- Au3GaSn in P21/m: DFT (r2SCAN) heat of formation -0.10 eV/atom
- Ag8Zn2Al in C2/m: DFT (r2SCAN) shear modulus μ 29.0 GPa, modulus of elasticity in tension 79.9 GPa, Poisson's coefficient ν 0.37, D$_{calc}$ 9.37 g/cc, K 106 GPa, universal anisotropy factor A$_{U}$ 3.0
- Br$_{6}$InNiV in P312, trigonal: DFT (r2SCAN) (remark: not the ground state) magnetization M 0.45 μB per atom
- BaLi$_{2}$Sn (010) surface in Pmmn, orthorhombic: DFT (r2SCAN) surface energy γ 0.53 J/m^2
- Ac$_{2}$Cs$_{2}$O$_{6}$Pu in C2/m, monoclinic: DFT (r2SCAN) electron band mass 6.40 m0
- SiNCl in Pca21: r²SCAN+rVV10 second-order elastic constant C$_{11}$ 148 GPa, second-order elastic constant C$_{12}$ 6.9 GPa, second-order elastic constant C$_{13}$ 22.3 GPa, second-order elastic constant C$_{22}$ 32.6 GPa, second-order elastic constant C$_{23}$ 8.4 GPa, second-order elastic constant C$_{33}$ 194 GPa
- CaMg12 in I4/mmm: r²SCAN+rVV10 magnetization M 0.00 μB per atom
- In$_{4}$S$_{8}$Sb (001) surface in Cm, monoclinic: r²SCAN+rVV10 surface energy γ 0.23 J/m^2
- Ba$_{2}$Se$_{5}$SnTe in Cmc2$_{1}$, orthorhombic: r²SCAN+rVV10 EFG tensor eigenvalue V$_{zz}$ for Sn -7.25 ×10²¹ V/m², EFG asymmetry parameter η at the Sn site 0.91, EFG tensor eigenvalue V$_{zz}$ for Te -65.5 ×10²¹ V/m², EFG asymmetry parameter η at the Te site 0.09
- CaNi$_{10}$Zr in Pmmm, orthorhombic: DFT (r2SCAN) absolute value of the nuclear quadrupole coupling constant of zirconium 39.0 MHz, highest nuclear quadrupole resonance frequency of zirconium 11.7 MHz
- Cu$_{2}$LiNpP$_{2}$ in P$\bar{3}$m1, trigonal: DFT (r2SCAN) N_6d(E$_{F}$) of Np in states/(eV·Np atom) 0.18, N_5f(E$_{F}$) of Np in states/(eV·Np atom) 0.19, N_3d(E$_{F}$) of Cu in states/(eV·Cu atom) 0.023, N_3p(E$_{F}$) of P in states/(eV·P atom) 0.057
- AsBaSe$_{3}$ in P2$_{1}$/c, monoclinic: r²SCAN+rVV10 energy above the hull (EAH) 11 meV atom⁻¹, cohesive energy E$_{c}$ 3.77 eV/atom, D$_{calc}$ 4.96 g/cc